DFT results

Compound, Space group, Functional, Result
CmOCl, P4/nmm, r2SCAN, splitting between the top valence band and the next same-spin band 0.00 eV
K4NpO2(SO4)2Cl, P2/c, r2SCAN, splitting between the top valence band and the next same-spin band 0.00 eV; depth of the opposite-spin valence-band top below the VBM 1.57 eV
Ba2CuMgCr2F14, C2/c, r2SCAN+U, splitting between the top valence band and the next same-spin band 0.00 eV; depth of the opposite-spin valence-band top below the VBM 0.96 eV
Rb2NaHgF6, I4/mmm, r2SCAN, splitting between the top valence band and the next same-spin band 0.88 eV; depth of the opposite-spin valence-band top below the VBM 0.23 eV
NiSc7I12, R-3, r2SCAN+rVV10, splitting between the top valence band and the next same-spin band 0.43 eV
CuCdPtO4, Imma, r2SCAN, splitting between the top valence band and the next same-spin band 0.09 eV
HgVTeO6, C2/c, r2SCAN, splitting between the top valence band and the next same-spin band 0.00 eV
TlCeIn2Cl6, R3, r2SCAN+U, splitting between the top valence band and the next same-spin band 0.73 eV; depth of the opposite-spin valence-band top below the VBM 0.72 eV
C14H14Mn2N2O16P2, P-1, r2SCAN+rVV10, splitting between the top valence band and the next same-spin band 0.06 eV
Pb2V3O9, Cc, r2SCAN+U, splitting between the top valence band and the next same-spin band 0.00 eV
UOIBr2, C2/m, r2SCAN+rVV10, splitting between the top valence band and the next same-spin band 0.02 eV
Rb2LaCeS4, P2/m, r2SCAN+rVV10, splitting between the top valence band and the next same-spin band 2.00 eV; depth of the opposite-spin valence-band top below the VBM 2.03 eV
NiCo2F6, P4_2/mnm, r2SCAN+U, splitting between the top valence band and the next same-spin band 0.00 eV
SrMg30TiO32, P4/mmm, r2SCAN+U, splitting between the top valence band and the next same-spin band 0.00 eV
Na3CeU2N6, C2/m, r2SCAN, splitting between the top valence band and the next same-spin band 0.01 eV
CsNaOsCl6, C2, r2SCAN+rVV10, splitting between the top valence band and the next same-spin band 0.47 eV